| Formula | Space group | Case | Theory | F_vib(300 K, SCPH, r2SCAN-corrected MLIP) [meV/atom] | Vibrational entropy at room temperature from SCPH with an r2SCAN-corrected machine-learning potential [J/(mol K)] | Onset temperature of phonon stability (SCPH, ML potential corrected to r²SCAN) [K] | σ^A (300 K, SCPH, r2SCAN-corrected MLIP, no zero-point motion) |
|---|---|---|---|---|---|---|---|
| ordered Mg0.5Cd0.5I2 | P-3m1, #164 | temperature: 300 | self-consistent phonons (a learned potential corrected by r2SCAN+rVV10, on DFT's structure as the potential relaxed it when warm) | -68.2 | 142.2 | 0.0 | 0.34 |
| ordered Mg0.5Hg0.5O | R-3m, #166 | temperature: 300 | self-consistent phonons (a learned potential corrected by r2SCAN, on DFT's structure as the potential relaxed it when warm) | 25.4 | 45.2 | 0.0 | 0.20 |
| HgAg2GeSe2S2 | C2, #5 | temperature: 300 | self-consistent phonons (a learned potential corrected by r2SCAN, on DFT's structure as the potential relaxed it when warm) | -49.7 | 335.2 | 0.0 | 0.34 |